Calculated properties

L21 TiCo₂Al, [110] axis strained uniaxially by +1% | PBEsol+DMFT | maximum PM-phase persistent d-shell moment: 0.358 μ_B | largest instantaneous d-shell magnetic moment: 1.582 μ_B | mass enhancement m*/m: 1.682
CuNbO3 (space group P21/c), -0.8% biaxial strain in the (100) plane | HSE06 | computed energy gap: 1.83 eV [experimental value: unstrained CuNbO3 (monoclinic, C2/m): band gap = 2.0 eV]
monoclinic AgZnInSe₃ (space group Cm) | r²SCAN + spin-orbit coupling (remark: The undoped crystal's own electrons and holes change the coefficient by 10 μV/K or more up to 10¹⁹ per cm³ at 600 K and up to 10¹⁹ at 900 K, and the second set's often at heavier doping and lower temperature too. Those values, of which some even have their sign reversed, hang on the gap, and on giving electrons and holes the same relaxation time. r2SCAN usually makes a gap too narrow. HSE06 gives these bands a gap of 0.93 eV) | largest principal value of the undoped σ/τ tensor at 300 K: 0.0014 ×10¹⁸ per Ω m s | largest principal value of the undoped σ/τ tensor at 600 K: 0.15 ×10¹⁸ per Ω m s | largest principal value of the undoped σ/τ tensor at 900 K: 0.84 ×10¹⁸ per Ω m s | second-largest eigenvalue of the σ/τ tensor at zero doping and 300 K: 0.00086 ×10¹⁸ per Ω m s | second-largest eigenvalue of the σ/τ tensor at zero doping and 600 K: 0.10 ×10¹⁸ per Ω m s | second-largest eigenvalue of the σ/τ tensor at zero doping and 900 K: 0.56 ×10¹⁸ per Ω m s
non-crystalline (SiO₂)₀.₇₂₅(Al₂O₃)₀.₀₈₈(B₂O₃)₀.₀₈₂(TiO₂)₀.₁₀₅ | r²SCAN+rVV10 (remark: a learned potential made the glass) | mass density (ρ): 2.315 g/cm3 | Young modulus: 59.931 GPa | average coordination number of the cations: 3.932 | avg. bond length: 1.634 Å | formation energy per atom: -2.946 eV atom⁻¹
monoclinic Y₄SnTe₂Se (space group P2/m) | r²SCAN+rVV10 | imaginary dielectric function ε2 (interband only) at 3 eV: 6.5 | imaginary dielectric function ε2 (interband only) at 5 eV: 8.4
orthorhombic Ca₃LaGe₂ (space group Pmc2₁) | r2SCAN | d ln M/d ln V: 0.87 | B: 42.0 GPa
BaSrCuZn (space group R3m) | PBEsol | softest optical mode frequency at q = 0 (negative if unstable): 54.45 cm⁻¹ | e-ph resistivity at 300 K (I ∥ ab): 27.27 μΩ cm | c-axis electron-phonon resistivity at 300 K: 37.26 μΩ cm | total EPC strength λ: 0.330 | electron mean free path at 300 K: 6.622 nm
tetragonal NdAuSb₂ (space group P4/nmm) | r²SCAN+rVV10 | unscreened Drude plasma frequency ħω_p: 4.76 eV | minimum unscreened plasma energy over polarizations: 2.21 eV | lowest plasmon energy: 14.39 eV | solar absorptance of an opaque sample: 43 % | visible light transmittance of a 10 nm film: 19 % | width of the hyperbolic frequency range: 0.07 eV